First-principles data

At the r2SCAN meta-GGA level, the (100) surface of NbSn [P213] shows a workfunction of 4.12 eV. According to r2SCAN meta-GGA, the (10-10) facet of Cu4Hf3Si2 [P-62m] (terminated by a half-occupied layer of Cu over HfCu2) has a workfunction of 4.27 eV. According to r2SCAN meta-GGA, the (311) surface of TiCr2 [Fd-3m] (ending in Ti over 3 Cr) has a workfunction of 4.10 eV. According to HISS, the (111) facet of Pt3Yb [Pm-3m] (9.3 Å film) has a workfunction of 4.24 eV. According to r2SCAN meta-GGA, the (110) facet of beta-Mn-type Al2W3C has a workfunction of 4.40 eV. At the r2SCAN+rVV10 level, the (210) facet of IrBaP [P2_13] shows a workfunction of 3.05 eV. At the r2SCAN meta-GGA level, the (101) facet of Pd2YbSi2 [I4/mmm] (terminated by Yb over Pd) shows a workfunction of 2.49 eV. At the r2SCAN meta-GGA level, the (111) surface of PtZn3 [Pm-3m] shows a workfunction of 4.78 eV. According to HISS, the (110) surface of PdNiSb [F-43m] (10.4 Å film) has a workfunction of 4.82 eV. According to r2SCAN meta-GGA, the (10-10) facet of Zn3Ta4 [P6/mmm] (terminated by Ta2Zn over Ta) has a workfunction of 4.31 eV. At the r2SCAN+SOC level, the (0001) surface of Ru [R-3m] (17.1 Å film) shows a workfunction of 5.00 eV. Experiment gives Ru (hcp, P63/mmc) a work function of 5.4 eV (single crystal, (0001) face). At the DFT-LDA level, the (10-10) facet of Sc2MgN [P6_3/mmc] (8.3 Å film) shows a workfunction of 3.15 eV.